We ran r²SCAN with HSE06's shift on amorphous La40Hf33Al27 oxide (remark: a learned potential made the glass) and found that its theoretical Tauc gap is 5.554 eV and its refractive index at 633 nm is 1.977.
We ran r²SCAN with HSE06's shift on amorphous Hf39Zr32Al29 oxide (remark: a learned potential made the glass) and found that its theoretical Tauc gap is 5.436 eV and its refractive index at 633 nm is 2.013.